{"compound": "WInO4", "space_group": "Cmmm", "method": "harmonic phonons (r2SCAN+U, with PBEsol+U's Born charges)", "ratio of the lowest phonon gap's upper edge to its lower (1 if there is no gap) by r2SCAN+U": 1, "zero-point energy by r2SCAN+U [meV per atom]": 68.3, "vibrational entropy at 298 K by r2SCAN+U [J/(mol K)]": 115.2, "harmonic heat capacity at 298 K by r2SCAN+U [J/(mol K)]": 112.8}
{"compound": "RuBaO3", "space_group": "Imma", "method": "PBEsol+DMFT", "electronic heat capacity coefficient γ [mJ/(mol K²)]": 33.115}
{"compound": "TiInCoS3", "space_group": "P21/m", "method": "r2SCAN+rVV10", "isochoric heat capacity (50 K) [J/(mol K)]": 39.0, "isochoric heat capacity (100 K) [J/(mol K)]": 79.8, "isochoric heat capacity (200 K) [J/(mol K)]": 122.4, "isochoric heat capacity (298 K) [J/(mol K)]": 135.6, "isochoric heat capacity (600 K) [J/(mol K)]": 145.8, "isochoric heat capacity (1000 K) [J/(mol K)]": 148.2}
{"compound": "CoW8", "space_group": "I4/mmm", "method": "PBEsol+DMFT", "electronic heat capacity coefficient γ [mJ/(mol K²)]": 46.827}
{"compound": "Cu2AgZn3", "space_group": "P4/mmm", "method": "DFT-r2SCAN", "energy above hull [meV/atom]": 22, "cohesive energy [eV/atom]": 2.59, "states at Fermi level [per eV per atom]": 0.25, "unenhanced Sommerfeld coefficient [mJ/(mol K²)]": 3.60, "density [g/cm³]": 8.86}
{"compound": "Th(NO3)2(OH)2·2H2O", "space_group": "C2/c", "method": "r2SCAN+rVV10", "isochoric heat capacity (50 K) [J/(mol K)]": 53, "isochoric heat capacity (100 K) [J/(mol K)]": 125, "isochoric heat capacity (200 K) [J/(mol K)]": 207, "isochoric heat capacity (298 K) [J/(mol K)]": 264, "isochoric heat capacity (600 K) [J/(mol K)]": 353, "isochoric heat capacity (1000 K) [J/(mol K)]": 401}
{"compound": "LuTe", "space_group": "P-6m2", "method": "DFT-r2SCAN", "entropy at 298.15 K [J/(mol K)]": 91.08}
{"compound": "Zn5Ni4Ti", "space_group": "P4/mmm", "method": "DFT-r2SCAN", "energy above hull [meV/atom]": 58, "cohesive energy [eV/atom]": 3.31, "states at Fermi level [per eV per atom]": 0.44, "unenhanced Sommerfeld coefficient [mJ/(mol K²)]": 10.4, "density [g/cm³]": 8.22}
{"compound": "MgInF5", "space_group": "C2/c", "method": "DFT-r2SCAN", "isochoric heat capacity (50 K) [J/(mol K)]": 28.0, "isochoric heat capacity (100 K) [J/(mol K)]": 71.4, "isochoric heat capacity (200 K) [J/(mol K)]": 122.5, "isochoric heat capacity (298 K) [J/(mol K)]": 145.6, "isochoric heat capacity (600 K) [J/(mol K)]": 165.9, "isochoric heat capacity (1000 K) [J/(mol K)]": 171.5}
{"compound": "Ni8Zn", "space_group": "I4/mmm", "method": "PBEsol+DMFT", "electronic heat capacity coefficient γ [mJ/(mol K²)]": 109.89}
{"compound": "GaAu6Sb2", "space_group": "C2/m", "method": "DFT-r2SCAN", "energy above hull [meV/atom]": 88, "cohesive energy [eV/atom]": 3.15, "states at Fermi level [per eV per atom]": 0.35, "unenhanced Sommerfeld coefficient [mJ/(mol K²)]": 7.38, "density [g/cm³]": 12.62, "formation energy with spin-orbit coupling [eV/atom]": 0.015}
{"compound": "Ta2O5", "space_group": "Cmmm", "system": "under an applied pressure of 3 GPa", "method": "DFT-PBEsol", "lowest optical phonon at the zone centre (negative if imaginary) [cm⁻¹]": 18.01, "mean linear thermal expansion coefficient at 300 K [10⁻⁶/K]": -2.178, "mean Grüneisen parameter at 300 K": -0.686, "heat capacity at constant pressure at 300 K [J/(mol K)]": 132.86, "entropy at 298.15 K [J/(mol K)]": 143.71, "observed": "Ta2O5 (phase not stated) at ambient pressure: linear thermal expansion coefficient 0.8 10⁻⁶/K (300 to 673 K), heat capacity 135 J/(mol K) (300 K, crystalline material); Ta2O5 (β) at ambient pressure: standard entropy 143.1 J/(mol K) (298 K)"}
{"compound": "RuCrV2", "space_group": "P4/mmm", "method": "DFT-r2SCAN", "energy above hull [meV/atom]": 19, "cohesive energy [eV/atom]": 5.04, "states at Fermi level [per eV per atom]": 0.52, "unenhanced Sommerfeld coefficient [mJ/(mol K²)]": 4.92, "density [g/cm³]": 8.07}
{"compound": "SrCa2P2", "space_group": "P-3m1", "method": "PET-OMAD-S (machine-learned potential)", "lowest optical phonon at the zone centre (negative if imaginary) [cm⁻¹]": 109.7, "mean linear thermal expansion coefficient at 300 K [10⁻⁶/K]": 14.05, "mean Grüneisen parameter at 300 K": 1.170, "heat capacity at constant pressure at 300 K [J/(mol K)]": 118.70, "entropy at 298.15 K [J/(mol K)]": 165.00}
{"compound": "TaTe2", "space_group": "Fmm2", "method": "r2SCAN+rVV10", "energy above hull [meV/atom]": 29, "states at Fermi level [per eV per atom]": 0.12, "unenhanced Sommerfeld coefficient [mJ/(mol K²)]": 0.87, "density [g/cm³]": 8.62, "formation energy with spin-orbit coupling [eV/atom]": -0.396, "observed": "TaTe2 (monoclinic, C2/m): density 9.4 g/cm³ (298 K)"}
{"compound": "Sc3Co2Ag", "space_group": "P4/mmm", "method": "DFT-r2SCAN", "energy above hull [meV/atom]": 0.0, "cohesive energy [eV/atom]": 4.38, "states at Fermi level [per eV per atom]": 0.41, "unenhanced Sommerfeld coefficient [mJ/(mol K²)]": 5.82, "density [g/cm³]": 5.85}
{"compound": "ZnPd3Sb8", "space_group": "R-3", "method": "DFT-r2SCAN", "energy above hull [meV/atom]": 64, "cohesive energy [eV/atom]": 3.06, "states at Fermi level [per eV per atom]": 0.48, "unenhanced Sommerfeld coefficient [mJ/(mol K²)]": 13.7, "density [g/cm³]": 7.96, "formation energy with spin-orbit coupling [eV/atom]": -0.217}
{"compound": "Nb14TaTi", "space_group": "Cmmm", "method": "DFT-r2SCAN", "energy above hull [meV/atom]": 8, "cohesive energy [eV/atom]": 6.41, "states at Fermi level [per eV per atom]": 1.42, "unenhanced Sommerfeld coefficient [mJ/(mol K²)]": 53.8, "density [g/cm³]": 8.84, "formation energy with spin-orbit coupling [eV/atom]": 0.006}
{"compound": "K3Fe5F15", "space_group": "Pbam", "method": "r2SCAN+U", "energy above hull [meV/atom]": 5, "states at Fermi level [per eV per atom]": 0.35, "unenhanced Sommerfeld coefficient [mJ/(mol K²)]": 19.1, "density [g/cm³]": 3.51}
{"compound": "PtPd2Sb", "space_group": "F-43m", "method": "DFT-r2SCAN", "energy above hull [meV/atom]": 78, "cohesive energy [eV/atom]": 4.40, "states at Fermi level [per eV per atom]": 0.50, "unenhanced Sommerfeld coefficient [mJ/(mol K²)]": 4.72, "density [g/cm³]": 13.4, "formation energy with spin-orbit coupling [eV/atom]": -0.273}
{"compound": "RhBa4SbO8", "space_group": "Cmmm", "method": "DFT-r2SCAN", "vibrational entropy (50 K) [J/(mol K)]": 31, "vibrational entropy (100 K) [J/(mol K)]": 108, "vibrational entropy (200 K) [J/(mol K)]": 251, "vibrational entropy (298 K) [J/(mol K)]": 361, "vibrational entropy (600 K) [J/(mol K)]": 582, "vibrational entropy (1000 K) [J/(mol K)]": 756}
{"compound": "SrPtBi", "space_group": "Pnma", "method": "r2SCAN+rVV10", "energy above hull [meV/atom]": 0.0, "cohesive energy [eV/atom]": 4.41, "states at Fermi level [per eV per atom]": 0.48, "unenhanced Sommerfeld coefficient [mJ/(mol K²)]": 3.42, "density [g/cm³]": 10.63, "formation energy with spin-orbit coupling [eV/atom]": -0.810}
{"compound": "Pt6ZrY", "space_group": "P4/mmm", "method": "DFT-r2SCAN", "energy above hull [meV/atom]": 0.0, "cohesive energy [eV/atom]": 6.59, "states at Fermi level [per eV per atom]": 0.40, "unenhanced Sommerfeld coefficient [mJ/(mol K²)]": 7.60, "density [g/cm³]": 16.78, "formation energy with spin-orbit coupling [eV/atom]": -1.069}
{"compound": "CrSO4F", "space_group": "C2/c", "method": "r2SCAN+U", "vibrational entropy (100 K) [J/(mol K)]": 25.2, "vibrational entropy (200 K) [J/(mol K)]": 70.0, "vibrational entropy (298 K) [J/(mol K)]": 110.6, "vibrational entropy (600 K) [J/(mol K)]": 203.7, "vibrational entropy (1000 K) [J/(mol K)]": 284.9}